Calculated properties

Sr₃STe₂ [No. 164] / HSE06+BSE / refractive index at 589 nm with excitons: 2.676
Sc₅Ga₄ [No. 12] / r2SCAN / states at the Fermi level per eV per atom of its element (Sc 3d): 0.82 / states at the Fermi level per eV per atom of its element (Ga 4s): 0.011 / states at the Fermi level per eV per atom of its element (Ga 4p): 0.24
Ge₃C [No. 44] / rev-vdW-DF2 / density of states within about 0.2 eV of the Fermi level: 0.090 states/eV per atom
Pt₅InGa [No. 123] / r2SCAN / unscreened plasma energy of free electrons: 5.48 eV / least unscreened plasma energy over polarisations: 4.97 eV / lowest plasmon: 21.05 eV / plasmonic quality −ε1/ε2 at 633 nm: 0.14 / sunlight absorbed by an opaque piece: 35 % / daylight through a 10 nm film: 19 %
ScCu₂Si₂ [No. 129] / PET-OMat-S (machine-learned potential) / volume: 14.8 Å³/atom
LaSb₃S₆ [No. 11] / r2SCAN+rVV10 / distance to the next valence band: 0.21 eV
Rb3NaAuICl2 [Pm], +1.5% shear strain between [100] and [010] / HSE06 / calculated band gap: 3.52 eV
low-temperature 4H-SrMnO₃, (001) surface plane, terminated by SrO over O and Mn and, on the other side, terminated by O over Mn / r2SCAN+U / mean surface energy: 1.72 J/m² / filled surface states above valence top: 1.23 eV / empty surface states below conduction bottom: 0.38 eV / mean tensile surface stress averaged over directions: -0.2 N/m
MnAl6 [Cmcm], Sb substituting for Al (site 1 of 3), 1 in 24 / r2SCAN / substitution energy: 1.10 eV
TlCaPS₄ [No. 11] / r2SCAN+rVV10 shifted to the HSE06 gap / refractive index at long wavelengths: 2.32 / electronic permittivity: 5.38 / refractive index at 589 nm: 2.43 / birefringence at long wavelengths: 0.074 / birefringence at 589 nm: 0.091 / Abbe number: 17
Hf₃Co₈Zn [No. 160] / r2SCAN / magnetic moment: 0.79 μB/atom
FrHCl2 [Immm] / r2SCAN+rVV10 / electron mass (along c): 0.43 m_e / electron mass (along a): 0.45 m_e / electron mass (along b): 0.45 m_e
BeZn2Ge3As6 [C2] / r2SCAN (remark: without LO-TO splitting) / highest zone-center phonon: 515 cm-1
CuAuS₄ [No. 13] / r2SCAN / mean phonon frequency (Cu): 120 cm-1 / mean phonon frequency (Au): 107 cm-1 / mean phonon frequency (S): 267 cm-1
bilayer with BiTeBr on top of BiTeI / r2SCAN+rVV10 / binding energy: 9.50 meV/Å² / spacing: 3.561 Å
chalcopyrite CuBSe2 [I-42d], +1% biaxial strain in the (100) plane / r2SCAN / onset of strong absorption (10 per μm): 2.653 eV / reflectance at 589 nm: 30.32 % / refractive index at 589 nm: 3.450 / extinction coefficient at 589 nm: 0.005 / refractive index at 193 nm: 2.693 / extinction coefficient at 193 nm: 1.776
Ti₂Co₄Al₃ [No. 164] / r2SCAN / resistivity times mean free path along worst axis: 22.4 ×10⁻¹⁶ Ω m² / spin polarisation of current: 55 %
BaLaGa₄ [No. 71] / r2SCAN / elastic constant (C11): 118 GPa / elastic constant (C12): 33.9 GPa / elastic constant (C13): 24.8 GPa / elastic constant (C22): 119 GPa / elastic constant (C23): 29.2 GPa / elastic constant (C33): 89.7 GPa
Hf₂PSe₂ [No. 166] / PBEsol + SOC / plasma energy: 3.9 eV / root mean square Fermi speed: 0.69 ×10⁶ m/s / states of both spins at Fermi level: 0.26 per eV per atom / electron phonon coupling lambda: 0.39 / transport electron phonon coupling: 0.53 / phonon energy below which half of the transport coupling lies: 11 meV
Ag₅PuBr₁₂ [No. 12] / r2SCAN+rVV10 / energy above hull: 29 meV/atom / cohesive energy: 2.74 eV/atom / density: 5.73 g/cm³ / formation energy with spin-orbit coupling: -0.672 eV/atom
TiNb(PO4)3 [R3c], electrons / HSE06 + SOC (remark: The electrons are so heavy that they may hop rather than move in bands, which the calculation assumes) / Seebeck coefficient at 600 K (doping 1e+18 per cm³): -798 μV/K / Seebeck coefficient at 600 K (doping 1e+19 per cm³): -600 μV/K / Seebeck coefficient at 600 K (doping 1e+20 per cm³): -402 μV/K / Seebeck coefficient at 600 K (doping 1e+21 per cm³): -205 μV/K
C2H7N5O4 [P21/c] / r2SCAN+rVV10 / mean Bader charge (C): 1.36 e / mean Bader charge (H): 0.45 e / mean Bader charge (O): -0.57 e / mean Bader charge (N): -0.72 e
half-Heusler TiPtGe [F-43m], Sb on Ge's site, in the growth that favours it most / r2SCAN with HSE06 band edges (remark: further charges may be stable) / formation energy with Fermi level in mid gap: 0.09 eV
Pr₂O₂Se [No. 164], holes / r2SCAN + SOC / highest power factor over relaxation time (300 K): 5.1 ×10¹⁰ W/(m K² s) / highest power factor over relaxation time (600 K): 14 ×10¹⁰ W/(m K² s) / highest power factor over relaxation time (900 K): 26 ×10¹⁰ W/(m K² s)